Simulation summary

## Ca3Y2Sb4 (C2221)
DFT-r2SCAN results
magnetic moment: 0.00 μB/formula unit

## monoclinic LuYTaVO8 (P2, No. 3)
DFT-r2SCAN results
magnetic moment: 0.00 μB/formula unit

## RhSn12Ge2AsO32 (Fmmm)
DFT-HSE06 results
magnetic moment: 0.00 μB/formula unit

## Fe4O3F5 (Cmcm)
r²SCAN+U results
magnetic moment: 1.00 μB/formula unit

## Sc2GeSe (I41/amd)
r²SCAN+rVV10 results
magnetic moment: 0.00 μB/formula unit

## monoclinic LuAu3O6 (C2/m, No. 12)
DFT-r2SCAN results
magnetic moment: 0.00 μB/formula unit

## rhombohedral Eu3Pt2Al7 (R-3m, No. 166)
PBE+U results
remark: another spin order may be lower
magnetic moment: 21.64 μB/formula unit

## rhombohedral AgAu3S2 (R-3m, No. 166)
r²SCAN+rVV10 results
magnetic moment: 0.00 μB/formula unit

## trigonal AgTi3Se6 (P-31m, No. 162)
DFT-r2SCAN results
remark: the magnetic order is undecided
magnetic moment: 0.00 μB/formula unit

## tetragonal Co2Ni9As (P4/mmm, No. 123)
DFT-r2SCAN results
remark: another spin order may be lower
magnetic moment: 9.30 μB/formula unit

## Ti3O4(SO4)2 (Cccm)
r²SCAN+U+rVV10 results
magnetic moment: 0.00 μB/formula unit

## monoclinic CaNi(SO4)2 (C2/m, No. 12)
r²SCAN+U results
magnetic moment: 0.00 μB/formula unit

## cubic Rb2SiF6 (rubidium silicofluoride) (Fm-3m, No. 225)
DFT-r2SCAN results
magnetic moment: 0.00 μB/formula unit

## tetragonal FeAl2Te4 (I-4, No. 82)
DFT-r2SCAN results
magnetic moment: 0.00 μB/formula unit

## monoclinic Cr2Rh8Zn (C2/m, No. 12)
DFT-r2SCAN results
magnetic moment: 0.00 μB/formula unit

## B2 GdAu
DFT-r2SCAN results
magnetic moment: 0.00 μB/formula unit